- YZrF<sub>6</sub> (Fm-3m, cubic): GGA-PBEsol Poisson's ratio ν<sub>H</sub> in the Hill approximation 0.379
- KZnCl<sub>3</sub> (Pm-3m, cubic): HSE Poisson's ratio ν<sub>H</sub> in the Hill approximation 0.291, polycrystalline longitudinal elastic wave velocity v<sub>l</sub> 4.691 km s⁻¹, v<sub>t</sub> (polycrystal) 2.546 km s⁻¹, elastic Debye temperature θ<sub>D</sub> 293.1 K